ZrSn2S4Se2 [C2/m], sheet, 1 layer by PET-MAD-S 1.6+D3(BJ) (machine-learned potential) => cleavage energy 0.31 J/m2
Ga2Te5 [Cmc21], nanosheet, N = 2 layers by HSE06+D3 => cleavage energy 0.23 J/m2